Ag$_{2}$CdSiTe$_{3}$Se (Cm), conduction-band electrons by HSE06 + spin-orbit coupling => thermoelectric power at 600 K and a carrier density of 1e+18 cm⁻³ -332 uV/K, thermoelectric power at 600 K and a carrier density of 1e+19 cm⁻³ -162 uV/K, thermoelectric power at 600 K and a carrier density of 1e+20 cm⁻³ -87 uV/K